Crystal & Space group & System & Functional & Second-best-axis μn at 300 K computed with AMSET [cm²/(V s)] & Relative contribution of polar optical phonons to electron scattering in the pure crystal at 300 K [%] & Inverse electron lifetime due to polar phonons in the impurity-free crystal at 300 K [per ps] & AMSET-calculated mobility at 300 K for an electron concentration of 10¹⁹ cm⁻³ [cm²/(V s)] & Electrical conductivity at an electron concentration of 10¹⁹ cm⁻³ and 300 K (AMSET) [S/cm] & n-type PF_max at 300 K (AMSET, best axis) [μW/(cm K²)] \\
\hline
BeSnP2 & I-42d & temperature: 300, carriers: electrons, doping: 19 & r2SCAN meta-GGA & 563 & 92 & 11.5 & 197 & 316 & 42.6 \\